At the hybrid DFT (HSE06) level, SrGa2O4 (P21/c) shows a smallest vertical energy difference, up to 5 eV, between the electron band and the next band near the conduction band edge in HSE06 of 1.70 eV. According to hybrid DFT (HSE06), BeAl2SiN4 (I-42m) has a smallest vertical energy difference, up to 5 eV, between the electron band and the next band near the conduction band edge in HSE06 of 0.00 eV. At the hybrid DFT (HSE06) level, InAlSb2 (P-4m2) shows a smallest vertical energy difference, up to 5 eV, between the electron band and the next band near the conduction band edge in HSE06 of 0.25 eV.